First-principles data

With HSE06, we obtain for Tl4CdNb2O8 (No. 5) a net moment per formula unit of 0.00 μB. With r2SCAN+rVV10, we obtain for ErAgP2Se6 (No. 163) (remark: 4f moments left out) a net moment per formula unit of 0.00 μB. Calculations on Mn3GaN (No. 221) with LDA yield a net moment per formula unit of 2.56 μB. Calculations on CrVO3 (No. 161) with r2SCAN+U (remark: the magnetic order is undecided) yield a net moment per formula unit of 0.00 μB. Calculations on LiN3 (No. 191) with r²SCAN yield a net moment per formula unit of 0.00 μB. With r²SCAN, we obtain for ZnH3CPO4 (No. 148) a net moment per formula unit of 0.00 μB. With optPBE-vdW, we obtain for Fe4GaAlN2 (No. 187) (remark: another spin order may be lower) a net moment per formula unit of 0.71 μB. With r²SCAN, we obtain for K2ZrSe3 (No. 36) a net moment per formula unit of 0.00 μB. With r²SCAN, we obtain for CaMgBe4N4 (No. 164) a net moment per formula unit of 0.00 μB. With r²SCAN, we obtain for Rb2KFeO3 (No. 12) a net moment per formula unit of 0.00 μB. With PBE, we obtain for TmCuAs2 (No. 129) (remark: 4f moments left out) a net moment per formula unit of 0.00 μB. With r²SCAN, we obtain for CdZn3Sb8O16 (No. 16) a net moment per formula unit of 0.00 μB. With r²SCAN, we obtain for Nb2VC2 (P3m1) a net moment per formula unit of 0.00 μB. Calculations on ScPtAl (Pnma) with r²SCAN yield a net moment per formula unit of 0.00 μB. Calculations on Zr3Co6Al2In (Immm) with HSE06 (remark: another spin order may be lower) yield a net moment per formula unit of 9.04 μB. With r²SCAN, we obtain for MnNi4 (No. 87) a net moment per formula unit of 6.47 μB. With r²SCAN, we obtain for VNi3Pt (Cm) a net moment per formula unit of 1.04 μB. Calculations on MnRh6Cd3In2 (Cmmm) with BEEF-vdW (remark: another spin order may be lower) yield a net moment per formula unit of 4.50 μB. Calculations on Ca3MnSi2O8 (No. 15) with PBE+U (remark: another spin order may be lower) yield a net moment per formula unit of 5.00 μB. With r²SCAN, we obtain for CoNi7 (No. 225) a net moment per formula unit of 7.14 μB. With PBEsol, we obtain for Mn2C (No. 140) (remark: another spin order may be lower) a net moment per formula unit of 0.56 μB. Calculations on ZnMnNiO4 (No. 74) with HSE06 yield a net moment per formula unit of 1.00 μB. Calculations on ScBe4Al (No. 216) with r²SCAN yield a net moment per formula unit of 0.00 μB. With r²SCAN, we obtain for NiZr12Sn3O32 (I-42m) a net moment per formula unit of 0.00 μB.